DFT results

Task: estimate the AFQMC on cohesion (against r²SCAN) result for K2Ti2O5 (space group C2/m).
Answer: AFQMC correction to the cohesive energy -0.14 eV atom⁻¹

Q: What does AFQMC on cohesion (against r²SCAN) give for SnSiO4 (space group I-4)?
A: The AFQMC correction to the cohesive energy is 0.01 eV atom⁻¹.

Task: estimate the AFQMC on cohesion (against r²SCAN) result for Mg3GaN3 (space group P2/m).
Answer: AFQMC correction to the cohesive energy -0.02 eV atom⁻¹